Computed values

compound, space group, case, method, remark, result
La₄Ni₃PtO₁₀, P-1, -, DFT (PBEsol), doubtful, V/N 12.5 Å^3/atom
ScGaCr₂O₆, R3, at 300 K, r²SCAN+U, -, "lattice thermal conductivity 17 W/m-K; isotopically pure lattice thermal conductivity 17 W/m-K; κ_L at 100 nm grain size 9.0 W/m-K; thermal diffusivity of the lattice 5.6 mm²/s; C_V 2.98 MJ/(m³ K); anharmonic linewidth/frequency (heat-capacity-weighted, %) 1.2"
TiRhGa, P63/mmc, -, DFT (r2SCAN), -, colour parameter L* 80; CIELAB a* -1; b* coordinate in CIELAB colour space 3; CIELAB chroma 3
ZnPTeO₅F, P2₁, -, r²SCAN+D4, -, density ρ 4.89 g cm⁻³
CeScO₃Cl, C2/m, -, DFT (r2SCAN), -, E_CB2 − E_CB1 0.00 eV; effective mass of holes 2.1 m_0; effective hole mass for density of states calculations 3.9 m_0; valence band effective density of states N_v at 300 K 2e+20 cm⁻³; ΔE(VB1–VB2) 0.00 eV
AgBi2InS5, Cmc21, "Pb on Bi's site, site 4a at 0 0.35 0.28, in the growth that favours it most", r²SCAN with HSE06 band edges, further charges may be stable, E_form at the VBM (q = +1) 0.65 eV; E_form at the VBM (q = -1) 0.69 eV
YP(100)/Si(100) junction, -, -, r²SCAN+rVV10, this method failed a lab check: work of separation, work per unit area to separate the interface into two free surfaces 1.25 J/m^2
Y₃Zn₄Sn₂, C2/m, -, DFT (r2SCAN), -, "abs. cross section per particle volume (small sphere in water, 400–700 nm) 15 μm²/μm³; abs. cross section per particle volume (small sphere in water, 700–1350 nm) 5.2 μm²/μm³"